Simulation summary

## V$_3$Nb$_5$S$_{20}$ [No. 8]
r2SCAN+rVV10 results
calculated layer band gap: 0.14 eV
calculated layer least direct gap: 0.16 eV

## BaAgSn2S6 [C2/c]
r2SCAN+rVV10 results
states at the Fermi level per eV per atom of its element (Ag 4d): 0.63
states at the Fermi level per eV per atom of its element (Ba 5d): 0.039
states at the Fermi level per eV per atom of its element (Sn 5s): 0.008
states at the Fermi level per eV per atom of its element (Sn 5p): 0.023
states at the Fermi level per eV per atom of its element (S 3p): 0.39

## RuNaRb$_2$F$_6$ [No. 225]
r²SCAN results
energy above hull: 0.0 meV/atom
cohesive energy: 4.07 eV/atom
density: 4.42 g/cm³

## MoTmO$_4$Cl [No. 12], holes
HSE06 results
highest power factor over relaxation time (300 K): 28 ×10¹⁰ W/(m K² s)
highest power factor over relaxation time (600 K): 38 ×10¹⁰ W/(m K² s)
highest power factor over relaxation time (900 K): 43 ×10¹⁰ W/(m K² s)

## Ba2GaSnP [P21/m], at 600 K
r2SCAN+rVV10 results
lattice thermal conductivity: 1.1 W/(m K)
isotopically pure lattice thermal conductivity: 1.1 W/(m K)
lattice thermal conductivity in 100 nm grains: 0.90 W/(m K)
lattice thermal diffusivity: 0.94 mm²/s
isochoric heat capacity: 1.19 MJ/(m³ K)
heat capacity weighted anharmonic linewidth percent of frequency: 3.4

## beta-gold monoselenide [No. 12]
r²SCAN results
states at the Fermi level: 0.11 per eV per atom

## 2H-CuYO$_2$
r²SCAN results
energy above hull: 20 meV/atom
cohesive energy: 6.02 eV/atom
density: 5.00 g/cm³

## amorphous Ge33Sb17S28Te22
r²SCAN results
remark: a learned potential made the glass
static dielectric constant: 24.451

## Cu$_3$PdMg$_2$ [No. 166]
r²SCAN results
volume: 14.7 Å³/atom

## CdHgZn2Te4 [I-4]
LDA results
remark: doubtful: it includes the strain energy of another functional's geometry
formation energy: -0.31 eV/atom

## PdF2-type nickel difluoride [No. 205]
r2SCAN+U results
elastic constant (C11): 212 GPa
elastic constant (C12): 103 GPa
elastic constant (C44): 67.5 GPa

## Co$_3$Fe$_5$ [No. 229]
r²SCAN results
colour CIELAB (L*): 77
colour CIELAB (a*): 2
colour CIELAB (b*): -2
colour CIELAB (C*): 3